crystal	system	method	density of electronic states g(E) within roughly 0.2 eV on either side of the Fermi level [states/eV per atom]
Ti₃Te	film with its surfaces parallel to the (111) planes, film thickness ~7 Å	HSE	1.083